We ran r2SCAN+SOC on Ag₄HfTe₄ (space group #121) and found that its Seebeck tensor component Saa at 900 K without doping is 125 uV/K and its undoped c-axis Seebeck coefficient at 900 K is -247 uV/K.
We ran r2SCAN+SOC on high-temperature Ru₂Ge₃ (remark: The undoped crystal's own electrons and holes change the coefficient by 10 μV/K or more up to 10¹⁸ per cm³ at 600 K and up to 10¹⁹ at 900 K, and the second set's often at heavier doping and lower temperature too. Those values hang on the gap, and on giving electrons and holes the same relaxation time. HSE06 gives these bands a gap of 0.78 eV) and found that its Seebeck tensor component Saa at room temperature without doping is 347 uV/K, its Seebeck tensor component Saa at 600 K without doping is 170 uV/K, its Seebeck tensor component Saa at 900 K without doping is 107 uV/K, its undoped c-axis Seebeck coefficient at room temperature is 805 uV/K, its undoped c-axis Seebeck coefficient at 600 K is 414 uV/K and its undoped c-axis Seebeck coefficient at 900 K is 286 uV/K.